| Formula | Symmetry | Method | Remark | Result |
|---|---|---|---|---|
| Bi₂RuAlO₆ | R3̄ | PBEsol | - | unit-cell volume (hexagonal axes, Z = 3) 344.2 Å³ |
| Sc3RuAu2 | P4/mmm | r2SCAN | - | cell volume 109.8 Å³; number of atoms in the cell 6; volume per atom 18.30 Å³ |
| KRbH₂ | P4/mmm | PBEsol | - | conventional cell volume 96.57 Å³; number of atoms in the cell 4 |
| PbNi2F6 | P-31m | r²SCAN+U | - | volume of the unit cell 127.4 Å³; number of atoms in the cell 9 |
| K2AuBi | Cmcm | r²SCAN+rVV10 | - | cell volume V 550.7 Å³; number of atoms in the cell 16; volume per atom 34.42 Å³ |
| Ba₂₄VSi₇O₄₀ | I4̄m2 | r²SCAN0 | - | volume of the conventional unit cell 2386 Å³; number of atoms in the cell 144 |
| Pb₃Si₃C₈ | R3m | MACE-MPA-0 (machine-learned potential) | doubtful: it relaxed to a cell whose proportions differ from the given one's by over 8% | conventional cell volume (hexagonal axes) 547.1 Å³; number of formula units Z 3; volume per atom 13.03 Å³ |
| RbPbBiBr₆ | P3̄1c | r²SCAN+rVV10 | - | unit cell volume (18 atoms) 708.3 Å³ |